[r2SCAN] V3NbFe2 in #123 (remark: doubtful): cell volume = 83.18 Å³, number of atoms in the cell = 6
[r2SCAN+D3(BJ)-ATM] Ca2MgGa3 in #166: cell volume (hexagonal axes) = 383.6 Å³, number of atoms in the cell = 18